Calculated properties

r2SCAN+rVV10 gives orthorhombic KRaP (space group Pnma) a hull distance of 0.0 meV/atom, a cohesive energy (E_coh) of 2.84 eV/atom, a mass per unit volume of 4.17 g/cc and a SOC-corrected formation energy of -0.794 eV/atom.

r2SCAN+U gives Ti17O24N6 (space group C2) a hull distance of 29 meV/atom and a mass per unit volume of 3.89 g/cc.

r2SCAN+rVV10 gives monoclinic SnSb3As (space group Cc) a hull distance of 86 meV/atom, a cohesive energy (E_coh) of 2.93 eV/atom, a mass per unit volume of 5.99 g/cc and a SOC-corrected formation energy of 0.050 eV/atom.

DFT (r2SCAN) gives rhombohedral Mg2PBr (space group R-3m) a hull distance of 81 meV/atom, a cohesive energy (E_coh) of 3.11 eV/atom and a mass per unit volume of 3.07 g/cc.

r2SCAN+rVV10 gives monoclinic C11H9N5O8 (space group Cc) a hull distance of 467 meV/atom, a cohesive energy (E_coh) of 4.86 eV/atom and a mass per unit volume of 1.83 g/cc.

r2SCAN+rVV10 gives tetragonal Tl2CdI2F2 (space group I4/mmm) a hull distance of 45 meV/atom, a cohesive energy (E_coh) of 2.98 eV/atom, a mass per unit volume of 7.34 g/cc and a SOC-corrected formation energy of -1.399 eV/atom.

r2SCAN+rVV10 gives monoclinic CsYVS4 (space group P2_1/m) a hull distance of 65 meV/atom, a cohesive energy (E_coh) of 4.85 eV/atom and a mass per unit volume of 3.47 g/cc.

r2SCAN+rVV10 predicts that C21H14N4 (space group P-1) has a hull distance of 359 meV/atom, a cohesive energy (E_coh) of 5.29 eV/atom and a mass per unit volume of 1.29 g/cc.

DFT (r2SCAN) gives NaPt(SO4)2 (space group C2/m) a hull distance of 26 meV/atom, a cohesive energy (E_coh) of 4.25 eV/atom, a mass per unit volume of 4.42 g/cc and a SOC-corrected formation energy of -1.304 eV/atom.

DFT (r2SCAN) gives monoclinic Ta2Pt2GaAl (space group Pm) a hull distance of 12 meV/atom, a cohesive energy (E_coh) of 6.35 eV/atom, a mass per unit volume of 12.88 g/cc and a SOC-corrected formation energy of -0.753 eV/atom.

DFT (r2SCAN) predicts that orthorhombic MgP6N12H4 (space group Cmce) has a hull distance of 0.0 meV/atom, a cohesive energy (E_coh) of 4.48 eV/atom and a mass per unit volume of 2.89 g/cc.

r2SCAN+rVV10 gives monoclinic Rb2TiSb2Se6 (space group C2/m) a hull distance of 20 meV/atom, a cohesive energy (E_coh) of 3.51 eV/atom, a mass per unit volume of 4.67 g/cc and a SOC-corrected formation energy of -0.925 eV/atom.

r2SCAN+rVV10 gives orthorhombic Cd(NH3)2B6O10N2H6 (space group Fdd2) a hull distance of 0.0 meV/atom, a cohesive energy (E_coh) of 4.99 eV/atom and a mass per unit volume of 2.71 g/cc.

r2SCAN+U predicts that monoclinic Li2NiP2O7 (space group P2_1) has a hull distance of 9 meV/atom and a mass per unit volume of 3.06 g/cc.

r2SCAN+rVV10 predicts that Tl2H2Te (space group R-3m) has a hull distance of 50 meV/atom, a cohesive energy (E_coh) of 2.53 eV/atom, a mass per unit volume of 7.43 g/cc and a SOC-corrected formation energy of -0.117 eV/atom.

r2SCAN+rVV10 predicts that BiInS3 (space group P21/m) has a hull distance of 29 meV/atom, a cohesive energy (E_coh) of 3.48 eV/atom, a mass per unit volume of 5.61 g/cc and a SOC-corrected formation energy of -0.530 eV/atom.